First-principles data

crystal & symmetry & functional & result & experiment \\
\hline
Cs4CrP3 & I4/m & r2SCAN+rVV10 & density ρ 4.09 g cm⁻³; cohesive energy per atom 2.65 eV per atom; DOS(E$_{F}$) 0.539 per eV per atom & - \\
SnNaC$_{6}$ & P$\bar{3}$m1, No. 164 & r2SCAN+rVV10 & density ρ 3.20 g cm⁻³; decomposition energy ΔE$_{d}$ (compound minus competing phases) 21 meV per atom; cohesive energy per atom 6.40 eV per atom; DOS(E$_{F}$) 0.13 per eV per atom & - \\
α-titanium & P6$_{3}$/mmc, No. 194 & DFT-PBEsol & density ρ 4.767 g cm⁻³; ⟨d$_{NN}$⟩ 2.837 Å; lattice constant a 2.899 Å; length of lattice vector c 4.582 Å; mean Ti-site bond distance (CN = 12) 2.868 Å & density = 4.54 g/cm³ (α (hcp), 293 K), a = 2.95, c = 4.683 Å (α, hcp, commercially pure) \\
potassium germanium bromide & I4/mcm, No. 140 & r2SCAN+rVV10 & density ρ 3.74 g cm⁻³; decomposition energy ΔE$_{d}$ (compound minus competing phases) 31 meV per atom; cohesive energy per atom 3.02 eV per atom & - \\